Computed values

crystal  space group  case  theory  remark  result  observed
Co₆GaSn  P4/mmm, tetragonal  -  r2SCAN  -  largest atomic magnetic moment 2.15 μ_B; magnetization 1.149 T; abs((N_↑ − N_↓)/(N_↑ + N_↓)) at EF 49 %; energy change from FM to the most stable non-FM ordering 72 meV per magnetic atom  -
CdF₆Mo  R-3, rhombohedral  -  PBEsol  -  largest on-site spin moment 1.225 μ_B  -
TaNiCoCu3  R3m  -  EAM (force field)  -  frequency of the highest optical mode at Γ in the computed cell 431.8 cm⁻¹; ΔE_mix vs. F-43m TaNiCu₄ and F-43m TaNiCo₄ 7.004 meV/atom  -
MgNiTi2O6  R3  at 600 K  r2SCAN+U  -  median mean free path (MFP) of heat-conducting phonons 25 nm; median group speed of heat-conducting phonon modes 4.4 km s⁻¹; κ-weighted median phonon relaxation time 4.4 ps  -
α-Sm2S3  Pnma  -  r2SCAN  -  static k value 18  Sm2S3 (phase not stated): static permittivity 18 (at 1 kHz)
PRu₂V  Cmcm, orthorhombic  -  r2SCAN + spin-orbit coupling  -  MAE density 0.64 MJ/m³; E_MCA 0.21 meV per magnetic atom  -
MoRh  P4/mmm, tetragonal  -  PBEsol  -  density of states within about 0.2 eV of the Fermi energy 0.512 states/eV per atom; ⟨vF⟩ 7.329 10⁵ m/s  -
GeIrSiY₂  C2/m, monoclinic  -  r2SCAN  -  net spin moment μS from a spin-orbit calculation 0.50 μB per formula unit  -
Sc4Pd15Bi  P4/mmm  -  r2SCAN  -  absorption cross section per particle volume (C_abs/V) for a small sphere immersed in water, 400 to 700 nm 9.6 μm²/μm³; absorption cross section per particle volume (C_abs/V) for a small sphere immersed in water, 700 to 1350 nm 4.9 μm²/μm³  -
AgC₂Pd  R-3m, rhombohedral  -  MACE-MPA-0 (machine-learned potential)  doubtful: it relaxed to a cell whose proportions differ from the given one's by over 8%  lowest q = 0 optical phonon frequency ν_opt (minus sign if imaginary) 61.87 cm⁻¹  -
FeIn₂S₄  Fd-3m, cubic  -  r2SCAN  -  distance between the nearest iron and sulfur atoms 2.37 Å; distance between the nearest indium and sulfur atoms 2.62 Å  -
Sr3As4  Fdd2  -  r2SCAN+rVV10  -  specific heat cv at 298 K 0.300 J/(g K)  -
ordered Ta₀.₅Nb₀.₅N  P-6, hexagonal  -  PET-OMat-S (machine-learned potential)  -  C44 178.2 GPa; Voigt-Reuss-Hill Poisson ratio ν_VRH 0.266; aggregate compressional wave velocity VP 7.025 km s⁻¹; polycrystalline transverse sound velocity 3.967 km s⁻¹; θD from elastic constants 579.9 K  -
VIr3In2  P4/mmm  -  r2SCAN  -  magnitude of the spin contribution to the vanadium magnetic moment in the presence of SOC 0.78 μ_B  -
AlLa₆Zn₅  Cmmm, orthorhombic  -  r2SCAN  -  average interband contribution to Im(ε) in the 800–2500 nm range 31  -
C₁₃H₁₃AgN₄O₃S(010) slab  P-1, triclinic  outermost layer H, subsurface 2 H and C  r2SCAN+rVV10  -  surface relaxation Δz of the outer H atoms (relative to the slab center, outward positive) 0.05 Å  -
CdCsTe₃Tl  Cc, monoclinic  -  r2SCAN+rVV10  -  density 5.65 g/cm^3; E_compound − E_competing phases 28 meV/atom; cohesive energy (E_coh) 2.63 eV atom⁻¹  -
BaNa₂Rb₂Sb₂  R-3m, rhombohedral  -  r2SCAN+rVV10  -  Sb 5p orbital occupancy per atom 4.8; antimony 5p band centre (filled states only, valence band top at zero) -0.81 eV  -
Ge₂Pd₄Sr₃  C2/m, monoclinic  -  r2SCAN  -  shear elastic modulus 16.7 GPa; modulus of elasticity 45.5 GPa; ν 0.36; density 6.50 g/cm^3; inverse volume compressibility 54.9 GPa; Ranganathan–Ostoja-Starzewski anisotropy index 1.6  -
CuRuSc₂  Fm-3m, cubic  -  LDA  doubtful: it includes the strain energy of another functional's geometry  formation energy from the elements -0.4 eV atom⁻¹  -
film of cubic LaPb₃(110) on orthorhombic Sc₂Se₃(001)  -  -  r2SCAN+rVV10  this method failed a lab check: work of separation  interfacial work of separation 0.90 J/m^2  -
Ag₂PbSnTe₄  Fmm2, orthorhombic  -  vdW-DF2  -  volume per atom 41 Å³/atom  -
H₃ILi₄O₃  P2₁/m, monoclinic  -  r2SCAN  -  O 2p orbital occupancy per atom 5.3; oxygen 2p band centre (filled states only, valence band top at zero) -2.02 eV; H 1s orbital occupancy per atom 0.3; hydrogen 1s band centre (filled states only, valence band top at zero) -4.69 eV; I 5p orbital occupancy per atom 5.6; iodine 5p band centre (filled states only, valence band top at zero) -0.43 eV  -
GeCl2Br2  C2/c  at 3 GPa  rev-vdW-DF2  -  volume per atom 26 Å³/atom  -